VRb3Cl6 (space group C2/c) | r2SCAN+U+rVV10 | Rb 4p electron count per atom (filled states) 6.0 | Rb 4p-band center vs. VBM (occupied states) -9.40 eV | V 3d electron count per atom (filled states) 3.4 | V 3d-band center vs. VBM (occupied states) -1.78 eV | Cl 3p electron count per atom (filled states) 5.6 | Cl 3p-band center vs. VBM (occupied states) -2.11 eV
PdRb2Br3F (space group Amm2) | r2SCAN+rVV10 | F 2p electron count per atom (filled states) 5.7 | F 2p-band center vs. VBM (occupied states) -3.70 eV
Ag2PO4 (space group I4/mmm) | r²SCAN | Ag 4d electron count per atom (filled states) 9.7 | Ag 4d-band center vs. EF (occupied states) -2.72 eV | P 3p electron count per atom (filled states) 1.0 | P 3p-band center vs. EF (occupied states) -5.95 eV | O 2p electron count per atom (filled states) 5.0 | O 2p-band center vs. EF (occupied states) -3.95 eV
MnCdCs2Cl6 (space group Fm-3m) | r2SCAN+U+rVV10 | Cs 5p electron count per atom (filled states) 6.0 | Cs 5p-band center vs. VBM (occupied states) -6.64 eV | Cd 4d electron count per atom (filled states) 10 | Cd 4d-band center vs. VBM (occupied states) -7.55 eV | Mn 3d electron count per atom (filled states) 5.2 | Mn 3d-band center vs. VBM (occupied states) -3.02 eV
CeAgCs2I6 (space group Fm-3m) | r2SCAN+U | Cs 5p electron count per atom (filled states) 6.0 | Cs 5p-band center vs. VBM (occupied states) -8.08 eV | Ag 4d electron count per atom (filled states) 10 | Ag 4d-band center vs. VBM (occupied states) -2.81 eV | Ce 5d electron count per atom (filled states) 1.8 | Ce 4f electron count per atom (filled states) 1.2
K2Li2PaSe4 (space group C2/m) | r2SCAN+rVV10 | K 3p electron count per atom (filled states) 6.0 | K 3p-band center vs. VBM (occupied states) -14.76 eV | Pa 6d electron count per atom (filled states) 2.4 | Pa 5f electron count per atom (filled states) 1.8 | Pa 5f-band center vs. VBM (occupied states) -1.01 eV | Se 4p electron count per atom (filled states) 4.9
Rh3Co2La8 (space group C2/m) | r²SCAN | Rh 4d electron count per atom (filled states) 8.3 | Rh 4d-band center vs. EF (occupied states) -2.76 eV
FrCmSe2 (space group R-3m) | r2SCAN+rVV10 | occupation number n_6d per Cm atom 1.8 | occupation number n_5f per Cm atom 7.1 | ε_5f − E_VBM (Cm, occupied states) -2.44 eV | Se 4p electron count per atom (filled states) 4.8 | Se 4p-band center vs. VBM (occupied states) -1.47 eV